Calculated properties

formula; symmetry; system; method; remark; result; experiment
CdCl6CsSc; P312, No. 149; -; LDA; -; lowest zone-centre optic mode frequency (negative when imaginary) 33.25 1/cm; -
Gd2La2NO3; Pm, No. 6; -; r²SCAN; -; heat of formation -2.75 eV atom⁻¹; -
F8Li4U; Pnma, No. 62; -; r²SCAN+U; -; net magnetization 0.17 T; -
NiPtY; Imma, No. 74; -; GGA-PBEsol; -; "polycrystalline shear modulus in the Voigt-Reuss-Hill approximation 71.88 GPa; polycrystalline Young's modulus (Hill) 187.6 GPa; isotropically averaged Drude plasma energy 3.178 eV; direction-averaged resistivity scaling figure of merit (ρ0λ) 19.56 10⁻¹⁶ Ω m²; ν_VRH 0.305; isotropic aggregate VP 4.720 km s⁻¹"; -
AgBaS3Sc; Pnma, No. 62; K dopant on a Ba site; r²SCAN with HSE06 band edges; -; "acceptor ionization energy (0/-) 0.04 eV; (0/-) charge transition level below the CBM 1.85 eV"; -
Hf4Ni3P8; P-4m2, No. 115; -; r²SCAN; -; N(EF) 0.28 per eV per atom; -
ZrTiTe4; P2/m; -; rVV10; -; lowest zone-centre optic mode frequency (negative when imaginary) 64.89 1/cm; -
Cd2OSe; I-42d, No. 122; Cd on the Se site; HSE; -; "(2+/+) charge transition level above the VBM 0.80 eV; (2+/+) charge transition level below the CBM 0.03 eV; (+/0) charge transition level above the VBM 0.84 eV; donor ionization energy (+/0) 0.00 eV"; -
F2Mg; Fd-3m, No. 227; -; GGA-PBEsol; -; "volumetric mass density 1.288 g/cc; mean nearest-neighbour distance 1.868 Å; lattice parameter a 8.629 Å; mean distance d_avg of the 2 nearest atoms from the F site 1.868 Å"; F2Mg (P42/mnm): density 3.18 g/cm³ (Irtran-1)
Hf8C3N2; C2/m; -; r²SCAN; -; C46 -10.9 GPa; -
Mg6Pd5Sn; Immm, No. 71; -; r²SCAN; -; "unscreened plasma frequency 6.14 eV; √⟨v_F²⟩ 8.61 ×10⁵ m/s; bulk resistivity × electron mean free path 11.6 ×10⁻¹⁶ Ω m²; ħω_p,min 5.61 eV; max. plasma freq. 6.54 eV; ρλ product along the best axis 10.5 ×10⁻¹⁶ Ω m²"; -
amorphous Al25Hf12.5O62.5; -; Ge dopant on an Al site, mean across sites, Fermi energy at the valence band edge, with elemental germanium and fcc aluminum as reference phases; r²SCAN; "the same calculation in HSE06 failed its lab check; a learned potential made the glass"; "E_f (q = +1) 2.38 eV; E_f (q = 0) 5.62 eV; E_f (q = -1) 8.01 eV"; -